Within r2SCAN meta-GGA, NaLiBa2H6 (Fm-3m) is found to have a highest-frequency H NQR line of 0.009 MHz. Within r2SCAN meta-GGA, Rb2CaPuO6 (Fm-3m) is found to have a highest-frequency O NQR line of 0.980 MHz. Rb2LiLuBr6 (Fm-3m) was studied in r2SCAN+rVV10, where its highest-frequency Br NQR line equals 39.7 MHz.